First-principles data

Crystal, Symmetry, Case, Theory, Remark, Result
BaAu11Zn, C2/m, (11-1) surface, DFT (r2SCAN), perhaps lowered by a distortion, surface energy σ 0.86 J/m2
ZnCaGe, "P4/nmm, tetragonal", -, hybrid DFT (HSE06), -, lowest optical phonon frequency at Γ (imaginary shown as negative) 72.35 cm-1
HgTlCsCl₆, "P312, trigonal", -, r2SCAN+rVV10 shifted to the HSE06 gap, -, direct-transition absorption onset at α = 1 × 10⁴ cm⁻¹ 3.65 eV; theoretical optical absorption onset relative to Eg 0.28 eV; direct-transition absorption onset at α = 10 × 10⁴ cm⁻¹ 4.22 eV; α_dir(589 nm) 0.00 per μm; ideal solar cell efficiency for a 0.5 μm thick absorber with direct absorption only 0.6 %
Rb₅Pu₂O₁₂, "P1̄, triclinic", -, DFT (r2SCAN), -, energy above the ground-state hull 67 meV atom⁻¹; atomisation energy per atom 4.23 eV/atom; mass per unit volume 4.39 g/cm^3; formation energy with SOC -1.948 eV/atom
Al₈ZrC₇, "R3̄m, rhombohedral", dilute Sb impurity, DFT (r2SCAN), it replaces Al, heat of solution ΔH_sol at the solubility limit 2.39 eV; volume change 5.4 Å³ per solute atom
La₅Si₂As, "I4/mcm, tetragonal", -, DFT (r2SCAN), -, logarithmic volume derivative of the magnetic moment 1.47; bulk modulus −V(∂P/∂V) 52.3 GPa
ordered Ba₀.₅Sr₁.₅Ag, "C2/m, monoclinic", -, DFT (r2SCAN), -, principal component of the electric field gradient at the barium site -3.03 ×10²¹ V/m²; EFG asymmetry parameter η at the Ba site 0.72; Ba quadrupolar coupling constant CQ (absolute value) 17.3 MHz; highest NQR transition frequency for Ba 9.35 MHz
Zn₄IrTi₅, "P4/mmm, tetragonal", -, DFT (r2SCAN), -, ρλ along the worst axis 60.5 ×10⁻¹⁶ Ω m²
NaAuTe, P63/mmc, -, r2SCAN+rVV10, -, interband contribution to ε2 at 0.5 eV 16; interband contribution to ε2 at 0.75 eV 11; interband contribution to ε2 at 1 eV 7.0; interband contribution to ε2 at 1.25 eV 5.6; interband contribution to ε2 at 1.5 eV 4.8; interband contribution to ε2 at 2 eV 4.2
Mg4SSe2Te, R3m, -, DFT (r2SCAN), -, mass per unit volume 3.193 g/cm^3; avg. NN distance rNN 2.554 Å; unit-cell parameter a 4.234 Å; c 41.68 Å; mean bond length between the Mg site and its 4 nearest neighbours 2.601 Å
NiCrSbO6, P42nm, 121Sb Mössbauer spectrum, DFT (r2SCAN), -, "δIS (Sb, rel. to InSb) 7.74 mm/s; antimony nuclear quadrupole coupling e²Qq 2.85 mm/s; principal component of the electric field gradient at the antimony site 6.49 ×10²¹ V/m²; EFG asymmetry parameter η at the Sb site 0.98"
half-Heusler BiCoHf, -, -, DFT (r2SCAN), -, electron Fröhlich parameter αe 0.438; binding energy of the electron polaron 14 meV; electron-polaron mass m_pol 1.5 m₀; hole–LO-phonon Fröhlich coupling αh 0.285; hole-polaron binding energy Eb 9.3 meV; m* (hole polaron) 0.67 m₀
Zn₂SrBaGe₂, "P3̄m1, trigonal", -, DFT (PBEsol), -, D(E) averaged from about 0.2 eV below to about 0.2 eV above EF 0.245 states/eV per atom; G_Hill 34.34 GPa; E_VRH 83.36 GPa; c11 110.6 GPa; c12 22.48 GPa; c13 29.81 GPa
film of Ti₂C(100) on CuAl₂(211), -, -, r2SCAN+rVV10, -, ideal work of separation 2.76 J/m2; minimum interfacial distance 1.98 Å; contact potential difference -0.365 eV
In₂Mg₂SeS₄, "P3̄m1, trigonal", -, r2SCAN+rVV10, without LO-TO splitting, maximum zone-center phonon frequency (no LO-TO splitting) 406 cm-1
ZnCaBaAs₂, "Cmc2₁, orthorhombic", -, r2SCAN+rVV10, -, closest Zn–As contact distance 2.55 Å; closest Ca–As contact distance 2.91 Å; closest Ba–As contact distance 3.26 Å